Calculated properties

Cu3TeS2 (C2/m, monoclinic) / r2SCAN meta-GGA / electric field gradient Vzz at Te 54.8 ×10²¹ V/m² / EFG asymmetry parameter η at the Te site 0.15
C14H8N2O8 (P-1, triclinic) / r2SCAN+rVV10 / electric field gradient Vzz at N -6.95 ×10²¹ V/m² / EFG asymmetry parameter η at the N site 0.21 / unsigned quadrupole coupling constant (QCC) of N 3.44 MHz / highest zero-field quadrupole resonance frequency of the N nuclei 2.76 MHz